BaCuRuO₅ (space group No. 2) | r²SCAN | B0 77 GPa
MgV2Se4 (space group C2/m) | r²SCAN | B0 64 GPa
ScZr2In (space group P4/mmm) | r²SCAN | Sc–In nearest-neighbor distance 3.14 angstrom | dNN(Zr–Zr) 3.14 angstrom
Y₄TeS₃ (space group No. 194) | r²SCAN | net magnetic moment μ 0.00 μ_B/atom
La₆Sn₂ON (space group No. 225) | HSE06 | polycrystalline P-wave velocity 4.342 km/s | shear sound speed (polycrystalline) 2.472 km/s | θD^el 275.8 K
C₉H₆N₂O₅ (space group No. 2) | r2SCAN+rVV10 | ΔEf -0.44 eV atom⁻¹
In4PAsSb2 (space group Amm2) | PBEsol | minimum optical phonon frequency ω_min at the Γ point (imaginary modes negative) 34.09 cm-1
MgZr₃ (space group No. 139), (001) biaxial strain, ε = +0.75% | r²SCAN | theoretical band gap 0.00 eV
Nb₈V (space group No. 139) | r²SCAN | slope of ln(magnetic moment) vs. ln(volume) 3.51
Ca₂HgAs₂ (space group No. 36) | r2SCAN+rVV10 | elastic stiffness constant C44 25.9 GPa | elastic stiffness constant C55 35.8 GPa | elastic stiffness constant C66 39.4 GPa
NaUVO₅ (space group No. 15) | r2SCAN+U | electron effective mass me* at 12° to [101] 3.5 m₀ | effective electron mass in the b direction 5.8 m₀ | electron effective mass me* at 5° to [101̄] 11 m₀
LaAuOSe (space group No. 129) | r²SCAN (remark: doubtful) | mean electronic dielectric constant ε∞ 8.388 | directionally averaged long-wavelength refractive index 2.896